Computed values

amorphous Ge-Se-Si (37 at.% Se and 18 at.% Si, balance Ge) was studied in DFT (r2SCAN) (remark: a learned potential made the glass), where its static relative permittivity εr equals 14.318. Within DFT (r2SCAN), amorphous Te-As-Ge (32 at.% As and 32 at.% Ge, balance Te) (remark: a learned potential made the glass) is found to have a static relative permittivity εr of 25.428. Within DFT (r2SCAN), amorphous Zn70Ga15Si15 oxide (remark: a learned potential made the glass) is found to have a static relative permittivity εr of 10.849. amorphous gallium indium aluminum tin oxide (Ga0.51In0.3Al0.11Sn0.08O1.54) was studied in DFT (r2SCAN) (remark: a learned potential made the glass), where its static relative permittivity εr equals 12.734. amorphous Si75Zr16Mg9 oxide was studied in DFT (r2SCAN) (remark: a learned potential made the glass), where its static relative permittivity εr equals 6.009. amorphous hafnium silicon lanthanum oxide (Hf0.68Si0.21La0.11O1.945) was studied in DFT (r2SCAN) (remark: a learned potential made the glass), where its static relative permittivity εr equals 17.068. Within DFT (r2SCAN), amorphous tantalum tungsten oxide (Ta0.72W0.28O2.64) (remark: a learned potential made the glass) is found to have a static relative permittivity εr of 16.977. Within DFT (r2SCAN), amorphous SiAlON (33.9 at.% Si, 6.5 at.% Al, 23.9 at.% O and 35.8 at.% N) (remark: a learned potential made the glass) is found to have a static relative permittivity εr of 7.882. Within DFT (r2SCAN), amorphous boron aluminum silicon oxide (B0.67Al0.18Si0.15O1.575) (remark: a learned potential made the glass) is found to have a static relative permittivity εr of 4.360. amorphous Si-B-O (cation ratio Si:B = 79:21) was studied in DFT (r2SCAN) (remark: a learned potential made the glass), where its static relative permittivity εr equals 3.70. amorphous Zr-Sr-Ta-O (cation ratio Zr:Sr:Ta = 80:10:10) was studied in DFT (r2SCAN) (remark: a learned potential made the glass), where its static relative permittivity εr equals 23.1. amorphous Si-Na-O (cation ratio Si:Na = 76:24) was studied in DFT (r2SCAN) (remark: a learned potential made the glass), where its static relative permittivity εr equals 5.125. Within DFT (r2SCAN), amorphous zinc zirconium oxide (Zn0.7Zr0.3O1.3) (remark: a learned potential made the glass) is found to have a static relative permittivity εr of 18.769. amorphous boron silicon zinc phosphorus oxide (B0.5Si0.29Zn0.14P0.07O1.645) was studied in DFT (r2SCAN) (remark: a learned potential made the glass), where its static relative permittivity εr equals 4.410. amorphous hafnium aluminum lanthanum oxide (Hf0.7Al0.25La0.05O1.85) was studied in DFT (r2SCAN) (remark: a learned potential made the glass), where its static relative permittivity εr equals 17.024. Within DFT (r2SCAN), amorphous Ge19Ga11Se70 (remark: a learned potential made the glass) is found to have a static relative permittivity εr of 9.498.